With HSE, we obtain for the Ca<sub>2</sub>Mg<sub>5</sub>Si<sub>8</sub>O<sub>22</sub>F<sub>2</sub> (010) surface (C2/m, #12) (terminated by a half-occupied layer of O, with Ca beneath, from the bulk band edges) a surface electron affinity of 1.5 eV.
With HSE, we obtain for the (11-26) surface of MgHgO2 (R-3m) (ending in O over MgHg, from the bulk band edges) a surface electron affinity of 4.6 eV.
With HSE, we obtain for the Sr<sub>5</sub>(PO<sub>4</sub>)<sub>3</sub>Cl (10-10) surface (P6<sub>3</sub>/m, #176) (terminated by a half-occupied layer of Sr, with O beneath, from the bulk band edges) a surface electron affinity of -1.0 eV.
With HLE16, we obtain for the (100) surface of CuIrS2 (C2/m) (17.5 Å film) a surface electron affinity of 3.8 eV.
With HSE, we obtain for the Cd<sub>2</sub>ZnSe<sub>3</sub> (132) surface (Imm2, #44) (Se-terminated, with Cd<sub>2</sub>ZnSe beneath, from the bulk band edges) a surface electron affinity of 4.5 eV.
Calculations on the BaAg<sub>2</sub>TiS<sub>4</sub> (010) surface (I222, #23) (terminated by 2 S, with BaAg<sub>2</sub>Ti beneath, from the bulk band edges) with HSE yield a surface electron affinity of 4.2 eV.
Calculations on the (110) surface of Na2UO2(BO3) (Cmcm) (ending in O over U, from the bulk band edges) with HSE yield a surface electron affinity of 1.6 eV.
With rev-vdW-DF2, we obtain for a thin (100)-oriented layer of Ba<sub>2</sub>Cu<sub>2</sub>O<sub>3</sub> (≈13-Å-thick layer with the outermost Ba substituted by Ca, indices in the ordered crystal's lattice basis) an electron affinity of 2.8 eV.
With HSE, we obtain for the gamma-TeO<sub>2</sub> (001) surface (O-terminated, with Te beneath, from the bulk band edges) a surface electron affinity of 1.9 eV.
Calculations on the (010) surface of Mg2Zn2S3Te (Cm) (6.0 Å film) with HSE12 yield a surface electron affinity of 2.8 eV.
With HSE, we obtain for the (110) surface of Ca2Si5N8 (Cc) (ending in N (out of SiN2) over Si, from the bulk band edges) a surface electron affinity of 1.3 eV.
With r²SCAN, we obtain for the CaWO<sub>4</sub> (010) surface (P2/c, #13) (t<sub>film</sub> = 17.3 Å) a surface electron affinity of 3.6 eV.
With r²SCAN, we obtain for the ZnInGaO<sub>4</sub> (001) surface (Cmcm, #63) (terminated by a half-occupied layer of InO<sub>2</sub>, with ZnGaO<sub>2</sub> beneath, from the bulk band edges) a surface electron affinity of 4.5 eV.